Computed values

| Formula | Space group | Functional | Result |
|---|---|---|---|
| TiTaSb | I4/mmm | DFT-PBEsol | unit cell volume (12 atoms) 227.6 Å³ |
| hexagonal B₃C₃N₂ | #187 | DFT (r2SCAN) | unit cell volume 158.6 Å³; number of atoms in the cell 16 |
| hexagonal Be₅Sc | #191 | HISS | unit cell volume (6 atoms) 62.07 Å³ |
| triclinic PbSiF₆ | #2 | r²SCAN+rVV10 | unit cell volume 193.8 Å³; number of atoms in the cell 16 |
| monoclinic MnAu₆Ag₂ | #12 | hybrid DFT (HSE06) | unit cell volume 313.8 Å³; number of formula units Z 2 |
| Ni4ZnGaN2 | P-6m2 | hybrid DFT (HSE06) | unit cell volume 83.83 Å³; number of formula units Z 1 |
| TiNi2Al | Fm-3m | TM | unit cell volume 199.0 Å³; number of atoms in the cell 16; volume per atom 12.44 Å³ |
| monoclinic Cs₂PbSn | #5 | r²SCAN+rVV10 | unit cell volume 743.7 Å³; number of formula units Z 4 |